Simulation summary

PBEsol gives Ag1 Cu1 Rb2 Te2 [P-6m2, no. 187] (in the unit cell of K2AgCuTe2) a θ_D from elastic constants of 207.6 K. PBEsol gives Ag1 Ba1 Ge2 Si1 [I4mm, no. 107] a density of states N(E) averaged over approximately E_F ± 0.2 eV of 0.229 states/eV per atom, a directionally averaged bare plasma frequency of 4.976 eV, a bare in-plane plasma frequency ω_p,ab of 5.871 eV, a (ρλ)_avg over directions of 19.62 10⁻¹⁶ Ω m² and an in-plane ρ_0 × λ (⊥ c) of 14.50 10⁻¹⁶ Ω m². r2SCAN gives amorphous Zr52.5Cu17.9Ni14.6Al10Ti5 (remark: a learned potential made the glass) a material density of 6.67 g/cc. r2SCAN gives Pt5InTe [P4/mmm] an average net Bader charge per Pt atom of -0.36 e, an average net Bader charge per In atom of 1.18 e and an average net Bader charge per Te atom of 0.64 e. HSE12s predicts that Al2 Ga2 N3 P1 [P3m1, no. 156] (+1.6% (0001) biaxial strain) has a frequency of the lowest Γ-point optical mode (negative values denote imaginary frequencies) of 82.33 cm⁻¹. r2SCAN gives the Fe2 Ga1 Mn1 (001) surface [P4/mmm, no. 123] (terminated by MnGa over 2 Fe and, on the other side, terminated by 2 Fe over MnGa) an avg. surface energy γ_s of 2.00 J/m² and an average of the principal surface stresses (mean of both faces, tension positive) of 1.2 N/m. r2SCAN gives Au1 Ba5 Pd2 [I4/mcm, no. 140] a stiffness matrix element C11 of 39.9 GPa, a stiffness matrix element C12 of 18.5 GPa, a stiffness matrix element C13 of 16.6 GPa, a stiffness matrix element C33 of 35.1 GPa, a stiffness matrix element C44 of 5.0 GPa and a stiffness matrix element C66 of 11.1 GPa. r2SCAN predicts that Ga8 Rh3 Yb3 [Immm, no. 71] has a L* value of 77, a redness (a*) of 2, a b* (CIELAB color) of 3 and a C*_ab of 3. r2SCAN predicts that Co1 In1 La3 S7 [P63, no. 173] (in the ferromagnetic phase) has a largest local magnetic moment (spin contribution) of 1.962 μB. HSE06 + spin-orbit coupling gives electrons in SrYCuSe2S [Cmcm] a 900 K Seebeck coefficient when doped to 1e+18 carriers per cubic centimeter of -561 μV/K, a 900 K Seebeck coefficient when doped to 1e+19 carriers per cubic centimeter of -364 μV/K and a 900 K Seebeck coefficient when doped to 1e+20 carriers per cubic centimeter of -179 μV/K. optB88-vdW predicts that Mo1 Pt1 Rh1 Ru1 [Pmmm, no. 47] has a cell volume per atom of 14.8 A^3/atom. rVV10 predicts that a 2D slab of Hf3 S2 Se8 Ta2 [Cm, no. 8] (2-layer-thick film) has an energy of cleavage of 0.44 J/m².